1. B2 TaMo: GGA-PBE polycrystalline Poisson's ratio ν (Hill average) 0.344, longitudinal wave velocity of the polycrystalline aggregate 4.965 km s⁻¹, transverse elastic wave velocity in the polycrystal 2.420 km s⁻¹, Debye temperature from elastic constants 315.6 K